DFT results

Zn6Eu12Ge (Im-3) | PBE+U | unit-cell volume 1268 Å³ | number of formula units Z 2